Calculated properties

## K₄SiGeAs₄ [I222, no. 23]
DFT-r2SCAN results
volume of the conventional unit cell: 605.1 Å³
number of formula units Z: 2